NdFeGaAl3 (Pmma) / GGA-PBE / unit cell volume: 215.3 Å³ / number of formula units Z: 2
Mg3La2 (C2/m) / HSE (remark: doubtful: the cells may differ in a second way, such as a distortion that only some of them made, so their differences needn't come from the stated change) / unit cell volume (Z = 2): 294.7 Å³
InGa2BPN3 (Cm) / r²SCAN / unit cell volume (Z = 2): 202.2 Å³
AlB2-type uranium diboride / r2SCAN+D3 / unit cell volume: 32.94 Å³ / number of atoms in the cell: 3
HgGa4As4S (R3m) / HSE / unit cell volume (hexagonal axes): 703.2 Å³ / number of formula units Z: 3
Ag4NiAu (P4/mmm) / HSE / unit cell volume: 98.27 Å³ / number of formula units Z: 1
Ru2CoCuAl2 (P4/mmm) / GGA-PBE / unit cell volume: 76.71 Å³ / number of formula units Z: 1
TiYAl2O6 (P4/mmm) / GGA-PBE / unit cell volume (Z = 1): 98.98 Å³
sphalerite zinc telluride / PET-MAD-S 1.6+D3(BJ) (machine-learned potential) / unit cell volume: 223.9 Å³ / number of atoms in the cell: 8
YCuAl (P-62m) / GGA-PBE / unit cell volume (9 atoms): 173.3 Å³ / volume per atom: 19.26 Å³
Ti2Ta5Ga3C4 (Pmma) / GGA-PBEsol / unit cell volume: 748.2 Å³ / number of formula units Z: 4 / volume per atom: 13.36 Å³
CuAt (F-43m) / LAK / unit cell volume (8 atoms): 259.8 Å³